With r2SCAN+rVV10, we obtain for La5IrSb2 (Pnma) a La 5d partial density of states at the Fermi level per eV per La atom of 0.80, a La 4f partial density of states at the Fermi level per eV per La atom of 0.089, an Ir 5d partial density of states at the Fermi level per eV per Ir atom of 0.19, a Sb 5s partial density of states at the Fermi level per eV per Sb atom of 0.007 and a Sb 5p partial density of states at the Fermi level per eV per Sb atom of 0.10.